Computed values

kyawthuite (BiSbO4) (C2/c), gap: G0W0 / MPB, on r²SCAN+rVV10 with the gap of G0W0 from r²SCAN / shortest wavelength with anomalous dispersion in a waveguide 574 nm